Calculated properties

## FeRu4Al5 (P4/mmm)
DFT-r2SCAN results
formation energy: -0.63 eV atom⁻¹

## Rb2HgF5 (C2/c, #15)
DFT-r2SCAN results
formation energy: -2.18 eV atom⁻¹

## CdHg3Zn2Te6 (P3m1, #156)
DFT-PBEsol results
formation energy: -0.25 eV atom⁻¹

## LiFeMo2O8 (P-1, #2)
r²SCAN+U results
formation energy: -1.97 eV atom⁻¹

## α-KHF2 (I4/mcm)
DFT-r2SCAN results
formation energy: -2.43 eV atom⁻¹
experimental value: formation enthalpy -221.72 kcal/mol, or -2.4037 eV/atom (α, 298 K)

## MnCo2Bi3S6 (C2/m, #12)
DFT-r2SCAN results
remark: doubtful: it includes the strain energy of another functional's geometry
formation energy: -0.44 eV atom⁻¹

## CaHfO3 (Cmcm, #63)
DFT-r2SCAN results
formation energy: -3.62 eV atom⁻¹
experimental value: CaHfO3 (Pnma): formation enthalpy -425.1 kcal/mol (298 K)

## Pt2Cu3Ag3 (Fmmm)
DFT-HSE06 results
formation energy: -0.04 eV atom⁻¹